Calculated properties

Within r2SCAN, Ta3W2Mo3 in Pmmm (-1% biaxial strain in the (001) plane) is found to have a maximum first-shell Mo–neighbour separation r_max of 2.783 angstrom and a strain perpendicular to the (001) plane of 0.813 %.

Within r2SCAN+rVV10, FeSbO2At in P21/m is found to have a mean-field transition temperature TMF of 334 K, a Weiss constant θ of 325 K, a magnon bandwidth of 71 meV and a maximum magnon velocity of 2.0 km s⁻¹.